compound, symmetry, case, method, result
PtSr2Si3, P6/mmm, -, DFT-r2SCAN, absorptive part of the interband relative permittivity at 0.5 eV 34; absorptive part of the interband relative permittivity at 0.75 eV 42; absorptive part of the interband relative permittivity at 1 eV 17; absorptive part of the interband relative permittivity at 1.25 eV 9.3; absorptive part of the interband relative permittivity at 1.5 eV 8.2; absorptive part of the interband relative permittivity at 2 eV 7.6
ScYO3, Imma, -, optB88-vdW, atomic volume 12.7 Å³/atom
SrBaCs2I6, P21/c, -, DFT-r2SCAN, atomic volume 52.9 Å³/atom
Rh4Ge3Si, Pm, -, DFT-r2SCAN, DOS(E_F) 0.46 per eV per atom
C4H4CdN10, Pbcn, -, r²SCAN+rVV10, rms displacement of N along the a axis at 298 K 0.129 Å; rms displacement of N along the b axis at 298 K 0.107 Å; rms vibrational amplitude of nitrogen in the c direction at 298 K 0.114 Å; rms displacement of H along the a axis at 298 K 0.207 Å; rms displacement of H along the b axis at 298 K 0.171 Å; rms vibrational amplitude of hydrogen in the c direction at 298 K 0.167 Å
FeYCsCl6, C2, -, r²SCAN+U+rVV10, effective mass of conduction electrons along a direction inclined 7° to the reciprocal lattice vector a* 11 m0
SnTiO4, I41md, -, PET-MAD-S 1.6 (machine-learned potential), atomic volume 11.3 Å³/atom
Ga5AuTe8, C2, hole carriers, HSE06 + spin-orbit coupling, peak thermoelectric power factor per relaxation time at 300 K 6.5 ×10¹⁰ W/(m K² s); peak thermoelectric power factor per relaxation time at 600 K 18 ×10¹⁰ W/(m K² s); peak thermoelectric power factor per relaxation time at 900 K 28 ×10¹⁰ W/(m K² s)
Ti6Ge2Pt, P-62m, fixed Ti6Ge2Si cell, PET-MAD-S 1.6 (machine-learned potential), second-order elastic constant C44 79.82 GPa; VRH Poisson's ratio 0.325; longitudinal wave speed c_L in a polycrystal 5.477 km/s; S-wave velocity of the polycrystalline material 2.788 km/s; Debye temperature Θ_D from the average sound velocity 368.0 K
9R-RuBaO3, -, -1.6% uniaxial strain parallel to [0001], DFT-r2SCAN, lowest optical-branch frequency at the BZ center (negative for an imaginary mode) 70.89 cm⁻¹
Ga2Cu3Pt4, C2/m, -, DFT-r2SCAN, elastic constant C44 73.1 GPa; elastic constant C55 45.0 GPa; elastic constant C66 88.0 GPa; elastic constant C15 43.7 GPa; elastic constant C25 -26.0 GPa; elastic constant C35 -9.9 GPa
SrPd(SO4)2, R-3, -, DFT-r2SCAN, bulk modulus B_0 67 GPa